tetragonal AuPb3 (I-42m) was studied in r2SCAN meta-GGA, where its cell volume V equals 880.0 Å³ and its number of formula units Z equals 8.

tetragonal GaBP2 (P-4m2) was studied in PW91, where its cell volume V (Z = 2) equals 129.0 Å³.

antifluorite Mg2Ge (Fm-3m) was studied in HSE06 hybrid DFT, where its volume of the conventional unit cell (12 atoms) equals 259.1 Å³ and its volume per atom equals 21.59 Å³.

Within HSE06 hybrid DFT, Pr2CuGaO6 (P21/c) is found to have a cell volume (Z = 2) of 231.8 Å³.

hexagonal CaCuSi (P-6m2) was studied in r2SCAN meta-GGA, where its cell volume V (3 atoms) equals 60.06 Å³ and its volume per atom equals 20.02 Å³.

rhombohedral TiNbZrS3Se3 (R3) was studied in rev-vdW-DF2, where its conventional cell volume (hexagonal axes, Z = 3) equals 573.9 Å³.

monoclinic ordered In0.1Ga0.3Al0.6As0.6Sb0.4 (C2) was studied in r2SCAN meta-GGA, where its unit cell volume equals 1038 Å³ and its number of atoms in the cell equals 40.

Within r2SCAN meta-GGA, PbSe2 (I4/mcm) is found to have a unit-cell volume (Z = 4) of 327.3 Å³.

HgBe5Te6 (Cm) was studied in PET-MAD-S 1.6 (machine-learned potential), where its conventional cell volume (Z = 2) equals 587.9 Å³.

trigonal diphosphorus triselenide (P2Se3) (P-3m1) was studied in r2SCAN+D4, where its cell volume equals 105.6 Å³ and its number of formula units Z equals 1.

Within r2SCAN+U, triclinic Ca8Cr3RhV4O24 (P-1) is found to have a unit cell volume (Z = 1) of 428.0 Å³.

monoclinic BeZn3Hg2S5Se (Cm) was studied in HSE06 hybrid DFT, where its conventional cell volume (24 atoms) equals 510.0 Å³.

Within r2SCAN meta-GGA, ZnMoO4 (P21/c) is found to have a unit cell volume of 627.3 Å³, a number of formula units Z of 4 and a volume per atom of 26.14 Å³.

tetragonal Cu3GeSe4 (I-42m) was studied in r2SCAN meta-GGA, where its unit cell volume equals 337.1 Å³ and its number of formula units Z equals 2.

monoclinic YGa2AlN4 (Pm) was studied in PET-OMAD-S (machine-learned potential), where its cell volume V (Z = 1) equals 100.9 Å³.

Within r2SCAN meta-GGA, orthorhombic Cu2MnGeSe4 is found to have a volume of the unit cell of 357.6 Å³ and a number of atoms in the cell of 16.

orthorhombic ordered BeHg0.5Zn0.5Te2 (Pmm2) was studied in HSE06 hybrid DFT, where its volume of the unit cell equals 215.1 Å³, its number of atoms in the cell equals 8 and its volume per atom equals 26.88 Å³.

monoclinic GaAl2BP4 (Cm) was studied in DFT (PBEsol), where its unit cell volume (Z = 2) equals 287.3 Å³.

hexagonal Y6Cu6Te2Se (P-62m) was studied in PET-OMAD-S (machine-learned potential), where its cell volume equals 328.7 Å³ and its number of atoms in the cell equals 15.

rhombohedral ordered Sn0.25Si0.75 (R3m) was studied in DFT (PBEsol), where its cell volume V (hexagonal axes) equals 279.9 Å³ and its number of atoms in the cell equals 12.

Within DFT (PBEsol), Ca5Ge3 (I4/mcm) is found to have a unit cell volume of 849.9 Å³ and a number of formula units Z of 4.

monoclinic molybdenum pentafluoride (MoF5) (C2/m) was studied in DFT (PBE) (remark: it relaxed far from the starting structure), where its unit cell volume (Z = 8) equals 949.9 Å³ and its volume per atom equals 19.79 Å³.

Within r2SCAN meta-GGA, monoclinic PdPt3Ge4 (Pm) is found to have a volume of the unit cell (Z = 1) of 131.0 Å³ and a volume per atom of 16.37 Å³.

Within r2SCAN meta-GGA, Nb5Fe4Si4 (I4/m) is found to have a cell volume of 374.4 Å³ and a number of atoms in the cell of 26.